Calculated properties

## ScGa2AlO6 (R3)
DFT-PBE results
cell volume (hexagonal axes, Z = 3): 305.1 Å³

## marcasite-type RuP<sub>2</sub>
DFT-PBEsol results
cell volume (6 atoms): 85.92 Å³

## Eu<sub>3</sub>Zn<sub>6</sub>Al<sub>3</sub>SiGe<sub>2</sub> (C2)
PET-OMat-S (machine-learned potential) results
cell volume (Z = 2): 586.2 Å³

## AgPN2 (I-42d)
DFT (r2SCAN) results
cell volume: 175.7 Å³
number of atoms in the cell: 16

## alpha-Fe<sub>2</sub>O<sub>3</sub>
DFT (r2SCAN) results
cell volume (hexagonal axes, 30 atoms): 309.3 Å³
volume per atom: 10.31 Å³

## MnSi<sub>4</sub> (I4/mmm)
DFT (r2SCAN) results
cell volume: 146.5 Å³
number of atoms in the cell: 10
volume per atom: 14.65 Å³

## CaMgTl<sub>2</sub>BrCl<sub>5</sub> (P1)
DFT (LDA) results
remark: doubtful
cell volume: 253.3 Å³
number of atoms in the cell: 10

## LaNiSbH2 (P63/mmc)
DFT (r2SCAN) results
cell volume (10 atoms): 146.8 Å³
volume per atom: 14.68 Å³

## Hf<sub>4</sub>Zr<sub>3</sub>IrSi<sub>8</sub> (Pm)
DFT (r2SCAN) results
cell volume (Z = 1): 268.0 Å³

## BiGaO<sub>2</sub>S (P4mm)
r²SCAN+D3(BJ) results
cell volume (5 atoms): 79.71 Å³

## cubic perovskite SrFeO3 (Pm-3m)
DFT-PBEsol results
cell volume (5 atoms): 54.54 Å³
volume per atom: 10.91 Å³

## ordered VSe<sub>0.75</sub>S<sub>1.25</sub> (Cm)
rVV10 results
cell volume (24 atoms): 452.8 Å³

## Zr<sub>4</sub>CN<sub>3</sub> (Pm-3m)
DFT-PBE results
cell volume: 99.42 Å³
number of atoms in the cell: 8

## K<sub>2</sub>TiF<sub>6</sub> (P-3m1)
PBE0 results
cell volume (9 atoms): 136.2 Å³

## Mo<sub>2</sub>CoPt (I4/mmm)
DFT-PBEsol results
cell volume (8 atoms): 109.9 Å³
volume per atom: 13.74 Å³

## Be2GeSiP4 (I-4)
r²SCANh results
cell volume (16 atoms): 272.0 Å³

## NbV<sub>3</sub>O<sub>8</sub> (Immm)
DFT-PBEsol results
cell volume (24 atoms): 244.6 Å³

## Pb3SnSe4 (P4/mmm)
DFT (LDA) results
cell volume: 213.1 Å³
number of atoms in the cell: 8

## Ni<sub>3</sub>AlSi (Pnma)
DFT-PBE results
cell volume: 246.6 Å³
number of atoms in the cell: 20
volume per atom: 12.33 Å³

## Mg<sub>3</sub>MnO<sub>4</sub> (Cmmm)
r²SCAN+U results
cell volume: 156.0 Å³
number of atoms in the cell: 16

## Rh<sub>3</sub>Al (P4/mbm)
SevenNet-l3i5 (machine-learned potential) results
cell volume: 113.0 Å³
number of formula units Z: 2

## In<sub>3</sub>AlN<sub>4</sub> (Pm)
WC results
cell volume: 115.2 Å³
number of formula units Z: 1
volume per atom: 14.40 Å³

## Fr<sub>8</sub>Te<sub>3</sub> (Pm-3m)
r²SCAN+rVV10 results
cell volume: 748.5 Å³
number of formula units Z: 1
volume per atom: 68.05 Å³

## Be<sub>2</sub>Hg<sub>2</sub>STe<sub>3</sub> (Pmm2)
MS-PBEl results
cell volume (8 atoms): 210.3 Å³